We ran LDA on germanium substituting for platinum (GePt) in L12 Pt3Cr (16.7% Ge substitution) and found that its average DOS within approximately ±0.4 eV of the Fermi level is 0.850 states/eV per atom, its degree of spin polarisation around E_F is 39.60 %, its cell spin magnetic moment is 6.282 μ_B and its maximum atom-resolved spin moment is 2.775 μ_B.
We ran r2SCAN+U on CuAg2O2 (Immm) and found that its shortest Cu–O distance is 1.97 angstrom and its shortest Ag–O distance is 2.22 angstrom.